First-principles data

## Pd(NO3)2 [P21/c], (001) surface, ending in O over O, from the bulk band edges
HSE results
surface ionization energy: 8.17 eV

## BeMgSi₂P₄ [I-4], (101) slab, terminated by a half layer of Mg, with P and Si beneath, from the bulk band edges
r²SCAN results
surface ionization energy: 5.47 eV

## Ag6VF12 [R-3], (11-20) surface, ending in Ag over F and AgF, from the bulk band edges
r²SCAN results
surface ionization energy: 6.27 eV

## Ca4GaNbO8 [P21/c], (10-1) surface, ending in Ca over O, from the bulk band edges
HSE results
surface ionization energy: 5.79 eV